MnP-type platinum silicide was studied in r2SCAN meta-GGA, where its lowest Drude plasma frequency in any crystal direction equals 4.59 eV, its plasma frequency maximized over polarization directions equals 5.00 eV, its plasma frequency ωp along a equals 5.00 eV, its ħω_p,b equals 4.94 eV, its unscreened plasma frequency along c equals 4.59 eV and its RMS Fermi velocity vF,rms equals 7.83 10⁵ m/s.